GGA-PBEsol gives monoclinic CuAl₃ (space group C2/m) a volume of the unit cell of 118.2 Å³ and a number of formula units Z of 2.
revPBE predicts that spinel CdFe2O4 (space group Fd-3m) has a cell volume V of 693.8 Å³ and a number of atoms in the cell of 56.
SOGGA gives cubic AuSbAs (space group P2₁3) a unit-cell volume of 262.4 Å³ and a number of formula units Z of 4.
r2SCAN+SOC gives Ti3Pt (space group Pm-3n) a cell volume (8 atoms) of 126.4 Å³.
r²SCAN predicts that rhombohedral ErHfN₂ (space group R-3m) has a cell volume (hexagonal axes, 12 atoms) of 150.8 Å³.
LDA predicts that tetragonal YCo₂P₂ (space group I4/mmm) has a conventional cell volume (10 atoms) of 130.2 Å³.
r2SCAN+rVV10 gives rhombohedral La₂GeI₂ (space group R-3m) a cell volume (hexagonal axes, 15 atoms) of 563.9 Å³ and a volume per atom of 37.59 Å³.
GGA-PBE predicts that cubic NbW (space group Pm-3m) has a unit cell volume of 34.15 Å³ and a number of formula units Z of 1.